DFT results

Within r²SCAN with spin–orbit coupling, LuBiO<sub>4</sub> [C2/c, monoclinic] (remark: The undoped crystal's own electrons and holes change the coefficient by 10 μV/K or more up to 10¹⁹ per cm³ at 900 K, and the second set's often at heavier doping and lower temperature too. Those values, of which some even have their sign reversed, hang on the gap, and on giving electrons and holes the same relaxation time. r2SCAN usually makes a gap too narrow. HSE06 gives these bands a gap of 2.07 eV) is found to have a Seebeck coefficient along the maximum-conductivity direction at zero doping and T = 600 K of -694 uV/K, a Seebeck coefficient along the maximum-conductivity direction at zero doping and T = 900 K of -488 uV/K, an intrinsic thermopower along the second most conductive direction at 600 K of -796 uV/K, an intrinsic thermopower along the second most conductive direction at 900 K of -513 uV/K, a 600 K undoped thermopower along the axis of third-highest σ of -728 uV/K and a 900 K undoped thermopower along the axis of third-highest σ of -503 uV/K. Na<sub>2</sub>LaScSeS<sub>3</sub> [Pm, monoclinic] (+1% (010) biaxial strain) was studied in PET-OMat-S (machine-learned potential), where its ΔE vs. the undeformed cell equals 1.221 meV/atom and its mean in-plane stress (negative in compression) equals 0.815 GPa.